Computed values

Task: estimate the r²SCAN result for Nb2 O6 Pb1 (No. 12).
Answer: volume of the conventional unit cell 267.5 Å³, number of atoms in the cell 18 and volume per atom 14.86 Å³

Task: estimate the PET-OMat-S (machine-learned potential) result for In2 O3 (No. 12).
Answer: volume of the unit cell (Z = 4) 275.8 Å³ and volume per atom 13.79 Å³

Q: What does HSE give for Zr4C3O (Cmmm)?
A: The cell volume is 202.5 Å³, the number of atoms in the cell is 16 and the volume per atom is 12.65 Å³.

Task: estimate the r²SCAN result for Ni8Al2P (Immm).
Answer: volume of the unit cell 246.2 Å³, number of formula units Z 2 and volume per atom 11.19 Å³

Q: What does PET-OMat-S (machine-learned potential) give for Al4 Co1 Ni1 Pt4 (No. 38)?
A: The cell volume V (20 atoms) is 278.0 Å³.

Q: What does GGA-PBEsol give for InB2N2Sb (Cm)?
A: The volume of the unit cell is 190.8 Å³ and the number of atoms in the cell is 12.

Q: What does PET-MAD-S 1.6 (machine-learned potential) give for B2 CaCd?
A: The unit-cell volume is 55.36 Å³ and the number of atoms in the cell is 2.

Task: estimate the PET-MAD-S 1.6 (machine-learned potential) result for Cu1 In1 Se2 (No. 166).
Answer: unit cell volume (hexagonal axes) 315.8 Å³, number of atoms in the cell 12 and volume per atom 26.32 Å³

Q: What does PET-MAD-S 1.6 (machine-learned potential) give for N3 Nb1 Zr2 (No. 71)?
A: The volume of the conventional unit cell (Z = 2) is 140.8 Å³.

Task: estimate the r²SCAN result for ZrTiPd2Si4 (Pm).
Answer: volume of the conventional unit cell 125.3 Å³, number of formula units Z 1 and volume per atom 15.66 Å³

Task: estimate the WC result for Cd1 Cu2 Se3 Si1 Te1 (No. 8).
Answer: volume of the conventional unit cell 380.9 Å³ and number of formula units Z 2

Q: What does GGA-PBEsol give for ordered Al0.5In0.5N (No. 115)?
A: The unit cell volume (4 atoms) is 51.08 Å³.

Task: estimate the GGA-PBEsol result for rock salt TiC.
Answer: conventional cell volume (8 atoms) 79.21 Å³ and volume per atom 9.901 Å³

Q: What does r²SCAN give for Be3 Cd4 O12 Se1 Si3 (No. 218)?
A: The conventional cell volume is 617.8 Å³ and the number of formula units Z is 2.

Task: estimate the r²SCAN result for YMoSi (Pnma).
Answer: unit cell volume 229.8 Å³ and number of formula units Z 4

Task: estimate the r2SCAN+rVV10 result for Hf2 Na3 Pa1 Te6 (No. 2).
Answer: unit-cell volume 343.4 Å³, number of atoms in the cell 12 and volume per atom 28.62 Å³